DFT results

Formula & Method & Interfacial spacing d [angstrom] \\
\hline
Ni(111) on CaSnO3(001) (orthorhombic perovskite structure) & r²SCAN+rVV10 & 1.19 \\
Pb(111) on HfC(110) (rock salt structure) & r²SCAN+rVV10 & 2.22 \\
CuPd(110)/Hf-terminated SrHfO₃(101) (orthorhombic perovskite structure) & r²SCAN+rVV10 & 2.07 \\
Rh(111)/Li₂O(111) (antifluorite structure) & r²SCAN+rVV10 & 2.43 \\
Ni(001) on WO3(−101) (monoclinic tungsten trioxide structure) & r²SCAN+rVV10 & 1.46 \\
RuAl(110)/MgO(110) (rock salt structure) & r²SCAN+rVV10 & 2.21 \\
Mo(110)/ZrO₂(100) (polar orthorhombic hafnia structure) & r²SCAN+rVV10 & 1.48 \\
CoAl(110)/NbN(110) (rock salt structure) & r²SCAN+rVV10 & 2.11 \\